Computed values

According to DFT (r2SCAN), Zr2Se3 (zirconium selenide) in C2/m has a modulus of elasticity in shear of 42.2 GPa, an E-modulus of 106 GPa, a ν of 0.25, a calculated density of 5.99 g/cc, a bulk modulus (K) of 70.9 GPa and a Ranganathan–Ostoja-Starzewski anisotropy index of 0.78. According to DFT (r2SCAN), CaNi9Si3 (calcium nickel silicide) in C2/m has a Bader volume averaged over Ca sites of 11.3 Å^3, a Bader volume averaged over Ni sites of 11.9 Å^3 and a Bader volume averaged over Si sites of 11.5 Å^3. According to DFT (r2SCAN), La3Pt4Si4 in Immm has a volume-normalised absorption cross-section of a small spherical particle in water over 400–700 nm of 20 μm²/μm³ and a volume-normalised absorption cross-section of a small spherical particle in water over 700–1350 nm of 8.5 μm²/μm³. At the DFT (r2SCAN) level, TaPdP2 (tantalum palladium phosphide) in Pnma shows a Ta 5d projected DOS at the Fermi level (states/eV per Ta atom) of 0.45, a Pd 4d projected DOS at the Fermi level (states/eV per Pd atom) of 0.16 and a P 3p projected DOS at the Fermi level (states/eV per P atom) of 0.16. At the r2SCAN+rVV10 and r2SCAN level, Ag3TaTe4 (silver tantalum telluride) in P-43m (remark: signs depend on the cell's orientation) shows a piezoelectric strain coefficient d14 of -13.0 pC/N. At the DFT (r2SCAN) level, Co75Y20W5 metallic glass (at.%) (remark: a learned potential made the glass) shows a mass density (ρ) of 7.908 g/cc and a formation energy per atom of 0.069 eV per atom. According to DFT (r2SCAN), Sr2Si5N8 in Pmn2_1 has an enthalpy of formation of -1.39 eV per atom. At the DFT (r2SCAN) level, the Ta-Rh-Ga compound Ta4Rh5Ga in Pmmm shows an imaginary part of the interband dielectric function at 0.5 eV of 73, an imaginary part of the interband dielectric function at 0.75 eV of 47, an imaginary part of the interband dielectric function at 1 eV of 33, an imaginary part of the interband dielectric function at 1.25 eV of 23, an imaginary part of the interband dielectric function at 1.5 eV of 23 and an imaginary part of the interband dielectric function at 2 eV of 24.